{"compound": "tetragonal AgAl3As2Se2", "space_group": "P-4m2", "method": "r²SCAN", "remark": "doubtful", "lattice contribution to the c-axis thermal conductivity at 300 K [W m-1 K-1]": 0.953}
{"compound": "Cu2HgSiS4", "space_group": "I-42m", "method": "PBEsol", "remark": "doubtful", "lattice contribution to the c-axis thermal conductivity at 300 K [W m-1 K-1]": 1.521}